Calculations on AlGaSb2 (001) with an IrSi overlayer with r2SCAN with HSE06 band edges (remark: this method failed a lab check: a barrier's change between two contacts on one III–V crystal; this method failed a lab check: a barrier's change between two nitrides or other such compounds on Si or Ge) yield an n-type Schottky barrier height of 0.35 eV and a p-type Schottky barrier height of 0.50 eV.
With r2SCAN+rVV10, we obtain for Bi3CrSe6 (P2_1/m) a shear modulus μ of 14.4 GPa, an elastic modulus (E) of 38.2 GPa, a Poisson's ratio of 0.33, a density of 7.00 g cm⁻³, a B of 35.4 GPa and a universal elastic anisotropy index of 2.8.
Calculations on N2SeS2O2 (C2/c) (2 GPa) with PET-OMat-S+D3(BJ) (machine-learned potential) yield a lowest zone-center optical phonon frequency (negative if imaginary) of 73.84 cm⁻¹.
Calculations on Sr2CoAuC (P4/mmm) with r²SCAN yield a lowest zone-center optical phonon frequency (negative if imaginary) of 38.54 cm⁻¹.
Calculations on W2STe3 (P-3m1) with B1WC yield a theoretical direct gap Eg,dir of 1.729 eV.
With r²SCAN, we obtain for TbBi2O4I (P4/mmm) (600 K) a median mean free path of heat carriers of 7.1 nm, a median speed of heat-carrying phonons of 2.0 km/s and a median lifetime of heat-carrying phonons of 4.4 ps.
With r2SCAN+U, we obtain for BaCrF5 (C2/c) a largest magnetic moment from the spin density integrated over an atomic sphere of 2.38 μ_B, an average spin splitting within 1 eV below the valence band maximum of 0.009 eV, an avg. spin splitting (CBM to CBM + 1 eV) of 0.002 eV and an energy by which the best altermagnetic configuration is favored over the best non-altermagnetic one of 0.0 meV per magnetic atom.
With r2SCAN + spin-orbit coupling, we obtain for Rb2LaGaO4 (I-4) a spin splitting ΔEVB of 52 meV and a spin-orbit-induced spin splitting in the conduction band of 0.00 meV.
With r2SCAN + spin-orbit coupling, we obtain for TaFe2Pt8 (C2/m) an anisotropy constant K of 3.16 MJ/m³, a magnetic anisotropy field HK of 14 T, a magnetic hardness parameter of 3.53, a theoretical (BH)_max of 63 kJ/m³ and a magnetic polarization J (spin only) of 0.56 T.
Calculations on Ti2TaNbCo12 (P4/mmm) with r²SCAN yield a lattice parameter a of 7.145 Å and a unit cell dimension c of 3.568 Å.
With r²SCAN, we obtain for V6RhSi (Pm-3) a Fermi-level density of states of 1.14 per eV per atom.
With HSE06 + spin-orbit coupling, we obtain for CaMgSi (Pnma) an intrinsic σ/τ along the a axis at 300 K of 0.010 ×10¹⁸ per Ω m s, an intrinsic σ/τ along the a axis at 600 K of 0.40 ×10¹⁸ per Ω m s, an intrinsic σ/τ along the a axis at 900 K of 1.6 ×10¹⁸ per Ω m s and a b-axis electrical conductivity per relaxation time σ/τ of the undoped material at 900 K of 1.7 ×10¹⁸ per Ω m s.
Calculations on Hg3GeS2F6 (P-3m1) with r2SCAN+rVV10 yield a S NQCC (absolute value) of 11.8 MHz, a highest ν_NQR(S) of 5.90 MHz, an electric field gradient Vzz at F of 13.2 ×10²¹ V/m² and a η of the EFG at F of 0.21.
Calculations on Ba3In2As4 (Pnnm) with r2SCAN+rVV10 yield an effective mass of holes in the c direction of 0.17 m_e, an effective mass of holes in the b direction of 0.59 m_e and a hole effective mass along [100] of 5.3 m_e.
Calculations on Ga2AlAs3 (P-3m1) with GGA-PBEsol yield a volume of 18.5 Å³/atom.
With r2SCAN with HSE06 band edges, we obtain for a missing Sr atom in SrHfSi3O9 (P-6c2) (defect formation energy minimized over growth conditions) (remark: further charges may be stable) a formation energy with the Fermi level at midgap of 1.17 eV.